Simulation summary

## ScTeS (Cmcm)
r2SCAN+rVV10 results
interband ε2 (0.5 eV): 4.5
interband ε2 (0.75 eV): 1.7
interband ε2 (1 eV): 1.9
interband ε2 (1.25 eV): 2.8
interband ε2 (1.5 eV): 3.8
interband ε2 (2 eV): 7.1

## Cu3Ir2Sc4 (P-3m1)
DFT-r2SCAN results
interband ε2 (3 eV): 12
interband ε2 (5 eV): 12

## In4Ca (Imma)
DFT-r2SCAN results
interband ε2 (0.5 eV): 159
interband ε2 (0.75 eV): 88
interband ε2 (1 eV): 57
interband ε2 (1.25 eV): 47
interband ε2 (1.5 eV): 31
interband ε2 (2 eV): 16

## Ru2I5Cl (Amm2)
r2SCAN+rVV10 results
interband ε2 (0.5 eV): 2.5
interband ε2 (0.75 eV): 2.6
interband ε2 (1 eV): 1.4
interband ε2 (1.25 eV): 2.1
interband ε2 (1.5 eV): 4.2
interband ε2 (2 eV): 5.9

## face-centered cubic gadolinium metal
DFT-r2SCAN results
interband ε2 (0.5 eV): 32
interband ε2 (0.75 eV): 24
interband ε2 (1 eV): 21
interband ε2 (1.25 eV): 24
interband ε2 (1.5 eV): 18
interband ε2 (2 eV): 14

## HfZr3Al8 (R3m)
DFT-r2SCAN results
interband ε2 (0.5 eV): 65
interband ε2 (0.75 eV): 46
interband ε2 (1 eV): 33
interband ε2 (1.25 eV): 30
interband ε2 (1.5 eV): 31
interband ε2 (2 eV): 29

## In2ZnPt3Zr3 (Amm2)
DFT-r2SCAN results
interband ε2 (0.5 eV): 25
interband ε2 (0.75 eV): 27
interband ε2 (1 eV): 23
interband ε2 (1.25 eV): 19
interband ε2 (1.5 eV): 23
interband ε2 (2 eV): 29

## NiIr5 (Cmmm)
DFT-r2SCAN results
interband ε2 (0.5 eV): 203
interband ε2 (0.75 eV): 151
interband ε2 (1 eV): 88
interband ε2 (1.25 eV): 63
interband ε2 (1.5 eV): 51
interband ε2 (2 eV): 37

## Pt8Zn2Al (C2/m)
DFT-r2SCAN results
interband ε2 (0.5 eV): 89
interband ε2 (0.75 eV): 64
interband ε2 (1 eV): 50
interband ε2 (1.25 eV): 46
interband ε2 (1.5 eV): 39
interband ε2 (2 eV): 27

## Si7C (P-43m)
DFT-r2SCAN results
interband ε2 (3 eV): 5.8
interband ε2 (5 eV): 19

## Pt2W3N (P4_132)
DFT-r2SCAN results
interband ε2 (3 eV): 24
interband ε2 (5 eV): 11

## Ga4Cu3Hf2 (Cmce)
DFT-r2SCAN results
interband ε2 (0.5 eV): 69
interband ε2 (0.75 eV): 60
interband ε2 (1 eV): 46
interband ε2 (1.25 eV): 30
interband ε2 (1.5 eV): 23
interband ε2 (2 eV): 20

## copper(I) phosphate (Cu3PO4) (P-43m)
DFT-r2SCAN results
interband ε2 (0.5 eV): 0.17
interband ε2 (0.75 eV): 1.2
interband ε2 (1 eV): 1.2
interband ε2 (1.25 eV): 1.1
interband ε2 (1.5 eV): 1.1
interband ε2 (2 eV): 1.1

## LaPd6Au (P4/mmm)
DFT-r2SCAN results
interband ε2 (0.5 eV): 41
interband ε2 (0.75 eV): 24
interband ε2 (1 eV): 27
interband ε2 (1.25 eV): 26
interband ε2 (1.5 eV): 23
interband ε2 (2 eV): 15

## ScHf2Zr4Ti (P4/mmm)
DFT-r2SCAN results
interband ε2 (3 eV): 13
interband ε2 (5 eV): 7.1

## InRuY3 (Fmmm)
DFT-r2SCAN results
interband ε2 (3 eV): 14
interband ε2 (5 eV): 7.5